{"formula": "diamond cubic Si", "case": "substitutional Bi impurity adjacent to a substitutional B impurity (Bi_{Si}–B_{Si})", "xc": "HSE06", "association energy for B_{Si}′ + Bi_{Si}• -> (B_{Si}-Bi_{Si})× (energy cost of separating the pair) [eV]": 0.60}
{"formula": "Sr₄Se₃S", "sg": "R-3m, No. 166", "case": "Se monovacancy (V_{Se}), Wyckoff 6c, x = 0, y = 0, z = 0.25", "xc": "r²SCAN+rVV10 with HSE06 band edges", "remark": "further charges may be stable", "number of unpaired electrons in the +2 charge state": 0.00, "number of unpaired electrons in the +1 charge state": 1, "number of unpaired electrons in the 0 charge state": 0.00}
{"formula": "TlPdAuCl6", "sg": "Cm", "xc": "r²SCAN+rVV10", "average electron effective mass [m₀]": 2.30}
{"formula": "umangite (Cu₃Se₂)", "case": "(0 0 1) face, slab: large", "xc": "r²SCAN", "energy of hydrogen adsorption with the regularized-restored SCAN (r²SCAN) functional [eV]": 0.57, "ΔE_ads(CO) at the r²SCAN level [eV]": -0.93, "r2SCAN adsorption energy of H relative to that of CO [eV]": 1.50}
{"formula": "intermetallic La₈SnBi₅", "sg": "I-4, No. 82", "xc": "r²SCAN+rVV10", "net magnetization [μB per atom]": 0.33}
{"formula": "KZn₂Ge₂ (potassium zinc germanide)", "sg": "I4/mmm, No. 139", "xc": "r²SCAN", "volume per atom [Å³ per atom]": 20.4}
{"formula": "Ag₃BiSe₄ (silver bismuth selenide)", "sg": "I-42m, No. 121", "xc": "PBEsol with spin–orbit coupling", "resistivity at 300 K with current parallel to a [μΩ cm]": 110, "electrical resistivity along the c axis at 300 K [μΩ cm]": 160}
{"formula": "YCrPaO₆ (yttrium chromium protactinium oxide)", "sg": "P312, No. 149", "xc": "r²SCAN", "unsigned on-site spin magnetic moment (Cr, w/ SOC) [μB]": 1.69}
{"formula": "intermetallic Sr₂RhPd₃In₄", "sg": "P-4m2, No. 115", "xc": "r²SCAN", "compression modulus [GPa]": 77}
{"formula": "Ho2Pd2Pb", "sg": "P4/mbm", "xc": "r²SCAN", "electron occupation of the 5d subshell per holmium atom": 2.0, "occupied Ho 5d band centre relative to EF [eV]": -2.59, "electron occupation of the 4d subshell per palladium atom": 9.3, "occupied Pd 4d band centre relative to EF [eV]": -3.47, "electron occupation of the 6s subshell per lead atom": 1.5, "occupied Pb 6s band centre relative to EF [eV]": -8.95}
{"formula": "intermetallic CaZn₉In₂", "sg": "R-3m, No. 166", "xc": "r²SCAN", "volume per atom [Å³ per atom]": 17.2}
{"formula": "Mg₂NbMoO₆ (magnesium niobium molybdenum oxide)", "sg": "R3, No. 146", "xc": "r²SCAN+U shifted to the HSE06 gap", "long-wavelength limit of the optical refractive index n∞": 2.24, "clamped-ion dielectric permittivity ε(∞)": 5.03, "real part of the complex refractive index at 589 nm": 2.43, "long-wavelength birefringence": 0.009, "double refraction for 589 nm light": 0.013, "direct optical absorption onset E_onset at 1 μm⁻¹ [eV]": 2.56}
{"formula": "C12H12N8NiO", "sg": "P-1", "xc": "HSE06", "calculated lowest direct bandgap [eV]": 5.16}
{"formula": "C₁₄H₈N₂O₄", "sg": "Pc, No. 7", "xc": "r²SCAN+rVV10", "average Bader volume per C atom [Å3]": 9.3, "average Bader volume per H atom [Å3]": 5.5, "average Bader volume per O atom [Å3]": 17.8, "average Bader volume per N atom [Å3]": 12.7}
{"formula": "Y₃InN (yttrium indium nitride)", "sg": "Pm-3m, No. 221", "case": "+2.25% (001) biaxial strain", "xc": "BEEF-vdW", "lowest optical-branch frequency at the BZ center (negative for an imaginary mode) [cm-1]": 104.8}
{"formula": "CuSi₂P₃", "sg": "Cc, No. 9", "case": "Cu monovacancy (V_{Cu})", "xc": "r²SCAN with HSE06 band edges", "E(-/0) - E_VBM [eV]": 0.05, "E_CBM - E(-/0) [eV]": 0.93}
{"formula": "intermetallic Co₂Ni₃Pt₃", "sg": "Immm, No. 71", "xc": "r²SCAN", "unsigned on-site spin magnetic moment (Co, w/ SOC) [μB]": 2.10, "unsigned on-site spin magnetic moment (Ni, w/ SOC) [μB]": 0.82, "unsigned on-site spin magnetic moment (Pt, w/ SOC) [μB]": 0.35, "net μ_spin (SOC) [μB per formula unit]": 7.20}
{"formula": "Cu₂ZnNiO₅ (copper zinc nickel oxide)", "sg": "P-1, No. 2", "xc": "r²SCAN+U", "mass per unit volume [g/cc]": 6.18, "energy relative to the most stable decomposition products [meV/atom]": 117, "DOS(EF) [per eV per atom]": 0.10}
{"formula": "Ag₈AuTe₆ (silver gold telluride)", "sg": "R-3, No. 148", "xc": "r²SCAN+rVV10", "electron occupation of the 4d subshell per silver atom": 9.9, "occupied Ag 4d band centre relative to EF [eV]": -4.73, "electron occupation of the 5d subshell per gold atom": 9.6, "occupied Au 5d band centre relative to EF [eV]": -4.65, "electron occupation of the 5s subshell per tellurium atom": 1.9, "occupied Te 5s band centre relative to EF [eV]": -11.37}
{"formula": "Sn₂AlTaO₆ (tin aluminum tantalum oxide)", "sg": "R-3, No. 148", "xc": "mBJ", "hole eff. mass (directional harmonic avg.) [m₀]": 0.486}
{"formula": "intermetallic CoBe(1 1 0) surface", "sg": "Pm-3m, No. 221", "xc": "r²SCAN", "E_vac − EF [eV]": 4.91}
{"formula": "Zn₄Se₃S", "sg": "R3m, No. 160", "xc": "r²SCAN", "rms displacement of Zn along c at 298 K [Å]": 0.110, "u_rms,⊥c(Zn, 298 K) [Å]": 0.111, "rms displacement of Se along c at 298 K [Å]": 0.095, "u_rms,⊥c(Se, 298 K) [Å]": 0.096, "rms displacement of S along c at 298 K [Å]": 0.094, "u_rms,⊥c(S, 298 K) [Å]": 0.093}
{"formula": "BiInKSb₂P", "sg": "Pnma, No. 62", "xc": "r²SCAN", "mass per unit volume [g/cc]": 5.36, "E_coh [eV per atom]": 2.64}
{"formula": "Mg2Si3", "sg": "Pnnm", "xc": "PBEsol", "volume per atom [Å³ per atom]": 18.9}